{"compound": "LaSI", "space_group": "Pbca", "method": "r2SCAN+rVV10", "magnetic moment [μB/formula unit]": 0.00}
{"compound": "Sr4BiO7", "space_group": "P21", "method": "r2SCAN", "remark": "the magnetic order is undecided", "magnetic moment [μB/formula unit]": 1.00}